Simulation summary

Ni2Zr9P4 [No. 127] | r2SCAN meta-GGA | Zr 4d partial density of states at the Fermi level per eV per Zr atom: 1.14 | Ni 3d partial density of states at the Fermi level per eV per Ni atom: 0.84 | P 3p partial density of states at the Fermi level per eV per P atom: 0.13
Zn16MnSc2 [No. 160] | r2SCAN meta-GGA | Sc 3d partial density of states at the Fermi level per eV per Sc atom: 0.95 | Mn 3d partial density of states at the Fermi level per eV per Mn atom: 0.62 | Zn 3d partial density of states at the Fermi level per eV per Zn atom: 0.007
Al3Ga2La [No. 12] | r2SCAN meta-GGA | La 5d partial density of states at the Fermi level per eV per La atom: 0.57 | La 4f partial density of states at the Fermi level per eV per La atom: 0.11 | Ga 4s partial density of states at the Fermi level per eV per Ga atom: 0.046 | Ga 4p partial density of states at the Fermi level per eV per Ga atom: 0.21 | Al 3p partial density of states at the Fermi level per eV per Al atom: 0.22
ZrTiCo11 [Imm2] | r2SCAN meta-GGA | Zr 4d partial density of states at the Fermi level per eV per Zr atom: 0.76 | Ti 3d partial density of states at the Fermi level per eV per Ti atom: 0.82 | Co 3d partial density of states at the Fermi level per eV per Co atom: 0.64
La4NiIr3 [Pmm2] | r2SCAN meta-GGA | La 5d partial density of states at the Fermi level per eV per La atom: 0.41 | La 4f partial density of states at the Fermi level per eV per La atom: 0.046 | Ni 3d partial density of states at the Fermi level per eV per Ni atom: 0.33 | Ir 5d partial density of states at the Fermi level per eV per Ir atom: 0.18
C8H3ClN3OS4 [Pna21] | r2SCAN+rVV10 | C 2p partial density of states at the Fermi level per eV per C atom: 0.090 | H 1s partial density of states at the Fermi level per eV per H atom: 0.00 | O 2p partial density of states at the Fermi level per eV per O atom: 0.23 | N 2p partial density of states at the Fermi level per eV per N atom: 0.25 | S 3p partial density of states at the Fermi level per eV per S atom: 0.26 | Cl 3p partial density of states at the Fermi level per eV per Cl atom: 0.013
MnCs2Te3 [No. 63] | r2SCAN+rVV10 | Mn 3d partial density of states at the Fermi level per eV per Mn atom: 0.33 | Te 5s partial density of states at the Fermi level per eV per Te atom: 0.011 | Te 5p partial density of states at the Fermi level per eV per Te atom: 0.83
Ga3AgY2 [No. 69] | r2SCAN meta-GGA | Y 4d partial density of states at the Fermi level per eV per Y atom: 0.86 | Ag 4d partial density of states at the Fermi level per eV per Ag atom: 0.082 | Ga 4s partial density of states at the Fermi level per eV per Ga atom: 0.012 | Ga 4p partial density of states at the Fermi level per eV per Ga atom: 0.29